NdMnIrSi2 (P4/nmm) by r2SCAN -> shear modulus 51 GPa, Young's modulus 133 GPa
NiCrO3 (R-3, no. 148) by CHGNet 0.3.0 (machine-learned potential) -> volume 10.0 Å³/atom
IrMgTb4 (F-43m, no. 216) by r2SCAN -> states at the Fermi level per eV per atom of its element (Tb 5d) 0.92, states at the Fermi level per eV per atom of its element (Ir 5d) 0.14
Na3SmDy2Se6 (C2/m) by r2SCAN+rVV10 shifted to the HSE06 gap -> refractive index at 589 nm (perpendicular to the ab plane) 2.41, refractive index at 589 nm (along b) 2.60, refractive index at 589 nm (along a) 2.60
V2CaAs2 (I4/mmm, no. 139) by r2SCAN -> resistivity times mean free path along worst axis 60.0 ×10⁻¹⁶ Ω m²
ZrTaB4 (P6/mmm), partner: Cu(111), face: (0 0 1) by r2SCAN+rVV10 -> work of adhesion to Cu(111) by r2SCAN+rVV10 4.14 J/m²
RuNiCrMo (Pmmm, no. 47) by r2SCAN -> mean Bader charge (Mo) 0.49 e, mean Bader charge (Cr) 0.67 e, mean Bader charge (Ni) -0.48 e, mean Bader charge (Ru) -0.69 e
IrSr2P (P21/m, no. 11) by r2SCAN+rVV10 -> nearest neighbours (Ir–P) 2.32 Å, nearest neighbours (Sr–P) 2.97 Å
NaPrO2 (I41/amd), at 300 K by r2SCAN -> lattice thermal conductivity (a) 6.4 W/(m K), lattice thermal conductivity (b) 6.4 W/(m K), lattice thermal conductivity (c) 5.8 W/(m K)
Al4CuScGe2 (R-3m, no. 166) by PBEsol -> elastic constant C33 159.7 GPa, elastic constant C44 60.10 GPa, Poisson's ratio (Hill average) 0.241, longitudinal speed of sound in a polycrystal 6.218 km/s, transverse speed of sound in a polycrystal 3.635 km/s, elastic Debye temperature 461.2 K
CsCl-type AlSc by rev-vdW-DF2 -> formation energy -0.47 eV/atom
Lu5Ge3O (P63/mcm, no. 193) by r2SCAN -> unscreened plasma energy of free electrons 2.01 eV, least unscreened plasma energy over polarisations 1.89 eV, lowest plasmon 15.96 eV, sunlight absorbed by an opaque piece 54 %, daylight through a 10 nm film 33 %, width of hyperbolic range 0.00 eV
GeSi2 (Imma), -1% uniaxial strain along [010] by HSE06 -> computed smallest direct gap 1.545 eV
Ru6MnV5 (Cmmm, no. 65) by r2SCAN -> plasma frequency 3.83 eV, rms Fermi velocity 3.08 ×10⁵ m/s, resistivity times mean free path 12.1 ×10⁻¹⁶ Ω m², lowest plasma frequency 3.65 eV, highest plasma frequency 4.01 eV, resistivity times mean free path along best axis 10.5 ×10⁻¹⁶ Ω m²
Zn5AuPt6 (Immm, no. 71) by r2SCAN -> elastic constant (C11) 261 GPa, elastic constant (C12) 173 GPa, elastic constant (C13) 170 GPa, elastic constant (C22) 233 GPa, elastic constant (C23) 173 GPa, elastic constant (C33) 259 GPa
K2Cu2GeS4 (P2/c) by r2SCAN -> electrons per atom (filled shells, K 3p) 6.0, band centre from the valence band top (filled shells, K 3p) -14.30 eV, electrons per atom (filled shells, Cu 3d) 9.8, band centre from the valence band top (filled shells, Cu 3d) -1.52 eV, electrons per atom (filled shells, Ge 4s) 1.2, band centre from the valence band top (filled shells, Ge 4s) -10.61 eV